DFT results

1. BaAlGaSe<sub>4</sub> (Ama2, no. 40): DFT (r2SCAN) maximum distance from Ga to its first-shell neighbors 2.446 Å
2. GaSc<sub>2</sub>N<sub>3</sub> (Cmcm, no. 63), (100) biaxial strain, ε = +3%: DFT (r2SCAN) maximum distance from Ga to its first-shell neighbors 2.322 Å, out-of-plane strain normal to (100) -2.837 %
3. CuGaTe<sub>2</sub> (Pm, no. 6), (001) biaxial strain, ε = +0.8%: r²SCAN+D3(BJ) maximum distance from Ga to its first-shell neighbors 2.713 Å, out-of-plane strain normal to (001) -0.993 %
4. AgGaSeTe (Cc, no. 9), P = 3 GPa: hybrid DFT (HSE06) maximum distance from Ga to its first-shell neighbors 2.591 Å, (V − V<sub>0</sub>)/V<sub>0</sub> -5.236 %